DFT results

When C2GeTi3 in P6_3/mmc is calculated with AM05, the elastic constant C33 is 351 GPa, the elastic constant C44 is 147 GPa and the elastic constant C66 is 141 GPa.
When PbPd5 in R32 is calculated with DFT (PBEsol), the elastic constant C33 is 263.5 GPa, the elastic constant C44 is 35.35 GPa, the Poisson's ratio (Hill average) is 0.380, the longitudinal speed of sound in a polycrystal is 4.246 km/s, the transverse speed of sound in a polycrystal is 1.865 km/s and the elastic Debye temperature is 250.0 K.
When O2Ru in P4_2/mnm is calculated with r2SCAN meta-GGA, the elastic constant C33 is 576.7 GPa, the elastic constant C44 is 121.9 GPa and the Poisson's ratio (Hill average) is 0.337.
When CdCrF6In in P312 is calculated with HSE06 hybrid DFT, the elastic constant C33 is 27.67 GPa, the elastic constant C44 is 7.68 GPa, the largest spin moment on one atom is 2.591 μB, the Poisson's ratio (Hill average) is 0.358, the longitudinal speed of sound in a polycrystal is 3.301 km/s and the transverse speed of sound in a polycrystal is 1.552 km/s.
We ran r2SCAN meta-GGA on F3La in P6_3/m and found that its elastic constant C33 is 149.6 GPa, its elastic constant C44 is 36.34 GPa, its Poisson's ratio (Hill average) is 0.317, its longitudinal speed of sound in a polycrystal is 4.122 km/s, its transverse speed of sound in a polycrystal is 2.134 km/s and its elastic Debye temperature is 279.4 K. Measurements on F3La (P-3c1) find a Poisson's ratio of 0.32. Measurements on F3La (hexagonal, P-3c1) find a Debye temperature of 392 K.
When AsO3Sc in R3m is calculated with HSE06 hybrid DFT, the elastic constant C33 is 99.15 GPa, the elastic constant C44 is 23.29 GPa, the Poisson's ratio (Hill average) is 0.341, the longitudinal speed of sound in a polycrystal is 5.980 km/s, the transverse speed of sound in a polycrystal is 2.939 km/s and the elastic Debye temperature is 402.4 K.
When RbNa2AgO2 in I4/mmm (on the lattice of CsNa2AgO2) is calculated with DFT (PBEsol), the elastic constant C33 is 33.19 GPa, the elastic constant C44 is 2.57 GPa and the Poisson's ratio (Hill average) is 0.376.
When ZrVGe in P4/nmm is calculated with DFT (PBEsol), the elastic constant C33 is 314.8 GPa, the elastic constant C44 is 101.4 GPa and the Poisson's ratio (Hill average) is 0.299.
We ran HSE06 hybrid DFT on Ni5PTi in P4/mmm and found that its elastic constant C33 is 303.4 GPa, its elastic constant C44 is 77.45 GPa, its Poisson's ratio (Hill average) is 0.346, its longitudinal speed of sound in a polycrystal is 6.273 km/s, its transverse speed of sound in a polycrystal is 3.044 km/s and its elastic Debye temperature is 451.6 K.
We ran DFT (PBEsol) on MnSiO3 in P21/c and found that its elastic constant C33 is 232 GPa, its elastic constant C44 is 48.9 GPa and its elastic constant C66 is 34.8 GPa.
When face-centered cubic Pd is calculated with optB88-vdW, the elastic constant C33 is 199 GPa, the elastic constant C44 is 65.5 GPa and the elastic constant C66 is 65.5 GPa. Measurements on it find a C44 of 72 GPa (fcc, 300 K).
When V7Co in I4/mmm is calculated with DFT (PBEsol), the elastic constant C33 is 340.3 GPa, the elastic constant C44 is 54.29 GPa, the Poisson's ratio (Hill average) is 0.350, the longitudinal speed of sound in a polycrystal is 6.629 km/s, the transverse speed of sound in a polycrystal is 3.183 km/s and the elastic Debye temperature is 459.9 K.
We ran r2SCAN meta-GGA on ordered Mg0.5Zn0.5Se0.75Te0.25 in P3m1 and found that its elastic constant C33 is 101.4 GPa, its elastic constant C44 is 16.25 GPa, its Poisson's ratio (Hill average) is 0.325, its longitudinal speed of sound in a polycrystal is 4.252 km/s, its transverse speed of sound in a polycrystal is 2.164 km/s and its elastic Debye temperature is 243.6 K.
When InMg8 in I4/mmm is calculated with DFT (PBEsol), the elastic constant C33 is 56.73 GPa, the elastic constant C44 is 24.54 GPa, the Poisson's ratio (Hill average) is 0.285, the longitudinal speed of sound in a polycrystal is 5.093 km/s, the transverse speed of sound in a polycrystal is 2.792 km/s and the elastic Debye temperature is 328.8 K.